First-principles data

CuInGeS4 (I-4) by r²SCAN -> rms thermal displacement of S atoms parallel to c at 298 K 0.112 Å, S RMS displacement ⊥ c at 298 K 0.105 Å
TbNiIn2 (Cmcm) by r²SCAN -> rms displacement of In along the a axis at 298 K 0.088 Å, rms displacement of In along the b axis at 298 K 0.089 Å, rms thermal displacement of In atoms parallel to c at 298 K 0.079 Å
Cs2Sr2BiSb (P4mm) by r2SCAN+rVV10 -> rms thermal displacement of Sb atoms parallel to c at 298 K 0.142 Å, Sb RMS displacement ⊥ c at 298 K 0.138 Å
HoCoGe (Pnma) by r²SCAN -> rms displacement of Ge along the a axis at 298 K 0.072 Å, rms displacement of Ge along the b axis at 298 K 0.067 Å, rms thermal displacement of Ge atoms parallel to c at 298 K 0.078 Å
monoclinic CrSbS$_4$ (C2/m) by r2SCAN+rVV10 -> rms displacement of S along the a axis at 298 K 0.098 Å, rms displacement of S along the b axis at 298 K 0.086 Å, rms thermal displacement of S atoms parallel to c at 298 K 0.087 Å
rhombohedral NaSr$_3$BiO$_6$ (R$\bar{3}$c) by r²SCAN -> rms thermal displacement of O atoms parallel to c at 298 K 0.089 Å, O RMS displacement ⊥ c at 298 K 0.098 Å
Ni3Cr2O8 (C2221) by r2SCAN+U -> rms displacement of Ni along the a axis at 298 K 0.067 Å, rms displacement of Ni along the b axis at 298 K 0.071 Å, rms thermal displacement of Ni atoms parallel to c at 298 K 0.068 Å, rms displacement of Cr along the a axis at 298 K 0.063 Å, rms displacement of Cr along the b axis at 298 K 0.059 Å, rms thermal displacement of Cr atoms parallel to c at 298 K 0.061 Å
rhombohedral DyZnPO (R$\bar{3}$m) by r²SCAN -> rms thermal displacement of O atoms parallel to c at 298 K 0.073 Å, O RMS displacement ⊥ c at 298 K 0.079 Å